First-principles data

| Formula | Space group | Theory | Remark | Result |
|---|---|---|---|---|
| CoPt2Ni9 intermetallic | #123 | GGA-PBEsol | - | net magnetic moment 8.08 μB per formula unit |
| copper selenide Cu29Se4 | #99 | r²SCAN+rVV10 | - | net magnetic moment 0.00 μB per formula unit |
| barium manganese nickel arsenide BaMnNiAs2 | #22 | GGA-PBEsol | another spin order may be lower | total spin moment 2.87 μB per formula unit |
| zinc scandium gallium oxide ZnSc2Ga2O7 | #187 | r²SCAN | - | total spin moment 0.00 μB/formula unit |
| cobalt ruthenium phosphide CoRuP | #129 | r²SCAN | - | total magnetic moment 0.00 μB/formula unit |
| double perovskite OsCaBa2O6 | - | DFT-LDA | - | total spin moment 1.07 μB/formula unit |
| AlSiSe3 | #162 | r²SCAN | - | net magnetisation 0.00 μB per formula unit |
| CoCu2GeTe4 | #121 | WC | not the ground state | magnetic moment 2.35 μB per formula unit |